Computed values

When N-site S (S_{N}) (next to 1 In and 5 Sc) in In1 N6 Sc5 [C2/m, no. 12] (1 in 12) is calculated with r2SCAN, the calculated maximum gap around the Fermi energy is 0.965 eV and the calculated ε(lowest unoccupied) − ε(highest occupied) is 0.000 eV.